orthorhombic Sr2Nb2O7 (010)/tetragonal Pb2ZrTiO6 (110) [perovskite (100)]
functional: r2SCAN+rVV10 with HSE06 band edges
valence band offset of Sr2Nb2O7 with respect to Pb2ZrTiO6: -1.87 eV